r2SCAN + spin-orbit coupling gives Cu2HgSiTe2S2 (C2, #5) (remark: The undoped crystal's own electrons and holes change the coefficient by 10 μV/K or more up to 10¹⁸ per cm³ at 600 K and up to 10¹⁹ at 900 K, and the second set's often at heavier doping and lower temperature too. Those values, of which some even have their sign reversed, hang on the gap, and on giving electrons and holes the same relaxation time. r2SCAN usually makes a gap too narrow. HSE06 gives these bands a gap of 0.96 eV) a undoped conductivity over relaxation time (300 K) of 0.00093 ×10¹⁸ per Ω m s, a undoped conductivity over relaxation time (600 K) of 0.088 ×10¹⁸ per Ω m s and a undoped conductivity over relaxation time (900 K) of 0.60 ×10¹⁸ per Ω m s. DFT-r2SCAN predicts that Na2LaYO4 (P2/m, #10) has an energy above hull of 50 meV/atom, a cohesive energy of 5.62 eV/atom and a density of 4.69 g/cm³. PBEsol on HSE06 bands gives electrons in 2H-SiC (P63mc) a drift mobility at 300 K of 1700 cm²/(V s), a weighted mobility at 300 K of 710 cm²/(V s), a diffusion coefficient at 300 K of 44 cm²/s, a momentum relaxation time at 300 K of 340 fs, an acoustic branches share of resistance to nearest 5 percent of 20 and a conductivity mass at 300 K of 0.35 m_e. DFT-r2SCAN gives NH4BPO4F (P213, #198) (remark: elastically unstable) an elastic constant (C11) of 31.7 GPa, an elastic constant (C12) of 62.4 GPa and an elastic constant (C44) of 19.8 GPa. DFT-HSE06 predicts that Rb2ZrBr6 (Fm-3m, #225) has a density of 3.792 g/cm³, a mean distance to the nearest neighbour of 2.900 Å, a lattice constant a of 10.91 Å and a mean distance from Br to its nearest neighbour of 2.626 Å. DFT-r2SCAN gives NiGe2 (nickel digermanide) (Fm-3m, #225) a permittivity at 633 nm (ε1) of 13 and a permittivity at 633 nm (ε2) of 29. DFT-r2SCAN gives Nb4Co3Ni3Cu2 (Pm) a mean distance from the Cu site to its 6 nearest neighbours of 2.379 Å. DFT (LDA) gives Sr2Ir2InSi (P4mm) a density of states within about 0.4 eV of the Fermi level of 0.482 states/eV per atom. r2SCAN+rVV10 predicts that Na2Bi2PaSe6 (C2/m) has a field gradient Vzz (Na) of 0.195 ×10²¹ V/m², a field gradient's asymmetry (Na) of 0.03, a quadrupole coupling size (Na) of 0.490 MHz, a highest NQR line (Na) of 0.245 MHz, a field gradient Vzz (Bi) of 8.00 ×10²¹ V/m² and a field gradient's asymmetry (Bi) of 0.60. DFT-r2SCAN predicts that Sr6AlIr2O12 (C2/m, #12) (evaluated at temperature T = 600 K) has a cubic forces at classical thermal displacements percent of harmonic of 22 and a four phonon percent of heat carrying phonons scattering of 16. MGGAC predicts that HfTaSeTe3 (P1, #1) has a density of states within about 0.4 eV of the Fermi level of 0.460 states/eV per atom. r2SCAN with HSE06 band edges predicts that interstitial germanium (Ge_{i}) in γ-trigermanium tetranitride (remark: further charges may be stable) has a zero phonon line (hole capture at charge 0) of 2.22 eV, a relaxation energy (hole capture at charge 0) of 0.41 eV, a mean phonon energy (hole capture at charge 0) of 72 meV, a lower bound on the Huang Rhys factor (hole capture at charge 0) of 5.7, a classical barrier to nonradiative capture (hole capture at charge 0) of 1.95 eV and an emission peak if radiative (hole capture at charge 0) of 1.80 eV.